Q: What does r2SCAN + SOC give for Ca2NBr (space group R-3m)?
A: The valence-band spin splitting is 0.00 meV, the linear-in-k valence-band spin-splitting parameter is 0.00 eV Å, the conduction-electron spin splitting is 0.00 meV and the conduction band spin splitting parameter α_c is 0.00 eV Å.

Task: estimate the r2SCAN result for ZrMn2Ga5 (space group I4/mmm).
Answer: average Bader charge of Zr 1.27 e, average Bader charge of Mn 0.31 e and average Bader charge of Ga -0.38 e

Task: estimate the r2SCAN result for Mg4NiIn (space group C2/c).
Answer: Ni-3d N(E_F) per eV per Ni atom 0.38, In-5s N(E_F) per eV per In atom 0.070 and In-5p N(E_F) per eV per In atom 0.69

Task: estimate the PBEsol result for a neutral Fe vacancy (next to 3 Fe, 8 Ni and 1 Pd) in Fe4PdNi5 (space group Pmmm) (40-atom cell, from the pure elements).
Answer: E_form 1.97 eV

Q: What does r2SCAN+rVV10 give for C10H12O3N2 (space group P1)?
A: The bulk modulus is 12 GPa.

Q: What does r2SCAN give for Ba4GaIr2O10 (space group Cmc2_1)?
A: The m*_DOS (electrons) is 10 m_e, the effective density of states in the conduction band at 300 K is 8.1e+20 cm⁻³, the ΔE to next CB (same spin) is 0.00 eV, the m_h is 3.5 m_e, the hole DOS effective mass is 3.3 m_e and the valence-band effective DOS at 300 K is 1.5e+20 cm⁻³.

Q: What does r2SCAN give for Hf2ZrPd2Cu2As4 (space group Pm)?
A: The V/N is 17.5 A^3/atom.

Task: estimate the r2SCAN+rVV10 result for rock-salt YP (space group Fm-3m).
Answer: net magnetic moment μ 0.00 Bohr magnetons per atom

Task: estimate the PBEsol result for Ca8Pd3Au (space group P422) (remark: without LO-TO splitting).
Answer: highest phonon wavenumber at q = 0 (without LO–TO splitting) 213 cm^-1

Q: What does r2SCAN give for DyCuSi (space group P6_3/mmc)?
A: The interband ε_2 at 0.5 eV is 6.9, the interband ε_2 at 0.75 eV is 9.5, the interband ε_2 at 1 eV is 68, the interband ε_2 at 1.25 eV is 36, the interband ε_2 at 1.5 eV is 25 and the interband ε_2 at 2 eV is 13.

Q: What does r2SCAN with HSE06 band edges give for N substituting for O in Ge(SO3)2 (space group P2_1/c) (Wyck. 4e, frac. coords [0.28, 0.17, 0.97])?
A: The 0–0 transition energy for electron capture starting from charge state 0 is 2.06 eV, the Franck-Condon shift d_FC for capture of an electron by a center of charge 0 is 1.31 eV, the average phonon energy for electron capture in charge state 0 is 91 meV, the lower bound on the Huang–Rhys factor S for electron capture in charge state 0 is 14.4 and the classical electron capture barrier ΔE_b (initial charge 0) is 0.11 eV.

Task: estimate the r2SCAN result for Y8Ga3Se4S (space group R-3m).
Answer: mean interband ε″ (800–2500 nm) 24

Q: What does PBEsol+DMFT give for Hg substituting for Ag (site 2 of 2) in Sc3PdAg3O8 (space group C2/m) (substitution level 1/6)?
A: The max. long-lived d moment (PM state) is 0.422 Bohr magnetons and the largest instantaneous d-shell magnetic moment is 1.153 Bohr magnetons.

Task: estimate the LDA result for Ba2P2O7 (space group C2/m) (remark: doubtful).
Answer: directionally averaged hole effective mass (harmonic mean) 2.777 m_e

Q: What does r2SCAN give for SrLuCuSeS2 (space group Cmcm)?
A: The strontium electric field gradient (V_zz) is 2.59 ×10²¹ V/m², the (V_xx − V_yy)/V_zz at the Sr site is 0.71, the magnitude of the Sr quadrupole coupling constant is 19.1 MHz, the highest Sr NQR frequency is 3.05 MHz, the lutetium electric field gradient (V_zz) is 5.06 ×10²¹ V/m² and the (V_xx − V_yy)/V_zz at the Lu site is 0.89.

Task: estimate the r2SCAN+rVV10 result for Ba4As2O (space group Cmce).
Answer: number of electrons in occupied 5p states per Ba atom 5.9, Ba 5p-band center vs. VBM (occupied states) -13.10 eV, number of electrons in occupied 4s states per As atom 1.8, As 4s-band center vs. VBM (occupied states) -8.79 eV, number of electrons in occupied 4p states per As atom 4.9 and As 4p-band center vs. VBM (occupied states) -0.83 eV

Q: What does r2SCAN give for Hf2Ge (space group I4/mcm) (biaxially strained by -3% in the (001) plane)?
A: The softest optical mode frequency at q = 0 (negative if unstable) is 95.74 cm^-1.

Task: estimate the SevenNet-l3i5 (machine-learned potential) result for La3Au2 (space group I4/mmm) (remark: doubtful: it relaxed to a cell whose proportions differ from the given one's by over 8%).
Answer: arithmetic mean of the Voigt and Reuss shear moduli 12.92 GPa, Young's modulus (Voigt–Reuss–Hill average) 35.39 GPa, elastic stiffness constant C11 62.17 GPa, elastic stiffness constant C12 34.43 GPa, elastic stiffness constant C13 36.52 GPa and elastic stiffness constant C33 67.46 GPa

Task: estimate the r2SCAN result for LiMnAs (space group P4/nmm).
Answer: magnetic ordering temperature in the mean-field approximation 1090 K, paramagnetic Curie–Weiss temperature -2200 K, total magnon bandwidth W_mag 123 meV and minimum magnon velocity v_min 9.9 km/s

Q: What does r2SCAN+rVV10 give for C12H12DyNaO12 (space group C222_1)?
A: The number of electrons in occupied 5d states per Dy atom is 1.2, the Dy 5d-band center vs. VBM (occupied states) is -4.18 eV, the number of electrons in occupied 1s states per H atom is 0.5, the H 1s-band center vs. VBM (occupied states) is -5.90 eV, the number of electrons in occupied 2p states per C atom is 2.4 and the C 2p-band center vs. VBM (occupied states) is -4.96 eV.

Task: estimate the PET-OMAD-S (machine-learned potential) result for monoclinic BaBiO3 (space group C2/m) (+3% biaxial strain in the (001) plane, other dimensions held).
Answer: energy difference ΔE with respect to the unstrained lattice 20.75 meV per atom and direction-averaged in-plane stress σ_ip (positive for tension) 6.329 GPa

Task: estimate the r2SCAN result for Nb3O7F (space group Cmmm).
Answer: minimum Nb–O interatomic distance 1.90 Å and minimum Nb–F interatomic distance 1.96 Å

Q: What does DD-r2SCANH with spin-orbit coupling give for Cs2CuNbSe4 (space group Fddd) (on the r2SCAN+rVV10 structure)?
A: The calculated band-gap energy is 3.18 eV.

Task: estimate the r2SCAN result for Pd6CuSb2 (space group C2/m).
Answer: interband ε_2 at 0.5 eV 74, interband ε_2 at 0.75 eV 45, interband ε_2 at 1 eV 31, interband ε_2 at 1.25 eV 22, interband ε_2 at 1.5 eV 17 and interband ε_2 at 2 eV 12